As5P, isolated sheet, both in-plane lattice constants changed by +3% | LDA (remark: doubtful: the gap is so narrow that the bands may be inverted) | hole mass (harmonic mean over directions) 0.586 m_e
Sc2Si4O11 (P-1), at 6 GPa | r2SCAN+rVV10 | hole mass (harmonic mean over directions) 2.341 m_e
Rb2HgSnSe4 (I-42m), constrained to the K2HgSnSe4 lattice | r2SCAN | hole mass (harmonic mean over directions) 0.716 m_e | shear modulus (Hill average) 15.65 GPa | Young's modulus (Hill average) 40.05 GPa | elastic constant C11 50.77 GPa | elastic constant C12 17.58 GPa
Al3InGa4P6Sb2 (Pm) | r2SCAN (remark: doubtful: the gap is so narrow that the bands may be inverted) | hole mass (harmonic mean over directions) 0.200 m_e